DFT results

Tl15Sr16AuBr32Cl16 in Cmm2 by r²SCAN+rVV10 -> bulk modulus B0 23 GPa
La3Mg2Pd2Si4 in Immm by DFT (r2SCAN) -> bulk modulus B0 85 GPa
Ho5Ru19P12 in P-62m by DFT (r2SCAN) -> bulk modulus B0 226 GPa
MnCoZn2 in I4/mmm by DFT (r2SCAN) -> bulk modulus B0 119 GPa
ZrGa6 in Fm-3m by PET-MAD-S 1.6 (machine-learned potential) -> bulk modulus B0 73 GPa
HfSn2O6 in Pbcn by DFT (r2SCAN) -> bulk modulus B0 199 GPa
aluminum oxyfluoride in Pnma by r²SCAN+rVV10 -> bulk modulus B0 143 GPa
Ti3Co4In in R-3m by DFT (r2SCAN) -> bulk modulus B0 161 GPa
CaPd4Ga3 in P6_3/mmc by DFT (r2SCAN) -> bulk modulus B0 100 GPa
Sc6SbSe4 in Cmcm by r²SCAN+rVV10 -> bulk modulus B0 84 GPa
TaPd12Al3 in P4/mmm by DFT (r2SCAN) -> bulk modulus B0 188 GPa
NbWRh6 in P-6m2 by DFT (r2SCAN) -> bulk modulus B0 294 GPa
Co5CuIn6 in Cmmm by DFT-PBEsol -> bulk modulus B0 139 GPa
La4CoRh in C2/m by DFT (r2SCAN) -> bulk modulus B0 25 GPa
Y3Rh2Sb3 in P2_1/m by DFT (r2SCAN) -> bulk modulus B0 94 GPa
Ta3Nb4Ni6 in R-3m by DFT (r2SCAN) -> bulk modulus B0 220 GPa
titanium tritelluride in P4/mmm, lattice fixed to that of SnTe3 by DFT-PBEsol -> bulk modulus B0 33 GPa
MgMnRhPt in F-43m by DFT (r2SCAN) -> bulk modulus B0 154 GPa
ZnBe2N2 in Cmc2_1 by DFT (r2SCAN) -> bulk modulus B0 81 GPa
cesium silver bismuth chloride double perovskite by r²SCAN+rVV10 -> bulk modulus B0 32 GPa
Ba3Sr8Ca in P-31m by DFT (r2SCAN) -> bulk modulus B0 11 GPa
Ag2HgGeTe4 in I-42m by r²SCAN+rVV10 -> bulk modulus B0 46 GPa
SrLa3MgIn3 in R3m by PET-MAD-S 1.6 (machine-learned potential) -> bulk modulus B0 40 GPa
Pr4BBr5 in C2/m by r²SCAN+rVV10 -> bulk modulus B0 30 GPa
Rb2CoAgH6 in P-3m1 by DFT (r2SCAN) -> bulk modulus B0 24 GPa
Sr3Au4Zn2In2 in P-3m1 by DFT (r2SCAN) -> bulk modulus B0 50 GPa
Ba3CeRuO6 in R-3c by DFT (r2SCAN) -> bulk modulus B0 107 GPa
NbMn6AlC2 in Fm-3m by DFT (r2SCAN) -> bulk modulus B0 145 GPa
Sn3Se2S in P-3m1 by r²SCAN+rVV10 -> bulk modulus B0 57 GPa
Ti3Cr3GaGe2 in P-6 by DFT (r2SCAN) -> bulk modulus B0 97 GPa
CdHgZn2Te4 in Cm by Stillinger-Weber (force field) -> bulk modulus B0 48 GPa
Nb3GaC2 in P6_3/mmc by DFT (r2SCAN) -> bulk modulus B0 219 GPa